| formula | symmetry | case | theory | result |
|---|---|---|---|---|
| ZrMoSi2 | P21/m | - | HSE06 hybrid DFT | frequency of the lowest Γ-point optical mode (negative values denote imaginary frequencies) 138.9 1/cm |
| magnesium silver arsenide (MgAgAs) | P4/nmm, No. 129 | - | HSE06 hybrid DFT | frequency of the lowest Γ-point optical mode (negative values denote imaginary frequencies) 67.91 1/cm |
| niobium gallium carbide MAX phase | P6_3/mmc, No. 194 | +2.4% equibiaxial strain in (11-20) | PET-MAD-S 1.6 (machine-learned potential) | frequency of the lowest Γ-point optical mode (negative values denote imaginary frequencies) 71.74 1/cm |
| Al5 B1 P6 | C2/m, No. 12 | - | SevenNet-0 (machine-learned potential) | frequency of the lowest Γ-point optical mode (negative values denote imaginary frequencies) -308.6 1/cm |
| As1 Cu3 S4 | P-43m, No. 215 | - | SOGGA | frequency of the lowest Γ-point optical mode (negative values denote imaginary frequencies) 81.22 1/cm |
| TiTaCu intermetallic | P4/nmm, No. 129 | under 9 GPa | HISS | frequency of the lowest Γ-point optical mode (negative values denote imaginary frequencies) 101.4 1/cm |
| Al2 B1 C1 Mn6 | R-3m, No. 166 | - | PET-OMat-S (machine-learned potential) | frequency of the lowest Γ-point optical mode (negative values denote imaginary frequencies) 119.9 1/cm |
| tin oxide (Sn2O) | P-3m1, No. 164 | - | PET-MAD-S 1.6 (machine-learned potential) | frequency of the lowest Γ-point optical mode (negative values denote imaginary frequencies) -215.3 1/cm |
| Se1 Te1 Zr1 | C2/m, No. 12 | - | rVV10 | frequency of the lowest Γ-point optical mode (negative values denote imaginary frequencies) 62.23 1/cm |
| zinc oxide | - | +2.4% biaxial strain parallel to (10-10), zero out-of-plane strain | MACE-MPA-0 (machine-learned potential) | frequency of the lowest Γ-point optical mode (negative values denote imaginary frequencies) 92.53 1/cm |
| TiCu3 intermetallic | Pm-3m, No. 221 | at the lattice parameters of TiPd3 | r2SCAN meta-GGA | frequency of the lowest Γ-point optical mode (negative values denote imaginary frequencies) 92.99 1/cm |
| hafnium zirconium titanium nitride (HfZrTiN3) | P-6m2, No. 187 | - | DFT (PBEsol) | frequency of the lowest Γ-point optical mode (negative values denote imaginary frequencies) 74.50 1/cm; phonon resistivity ρph perpendicular to c at T = 300 K 30.22 μΩ·cm; ρph(300 K) along c 10.75 μΩ·cm; electron-phonon coupling strength λ 0.343; electron mean free path (EMFP) at 300 K 8.655 nm |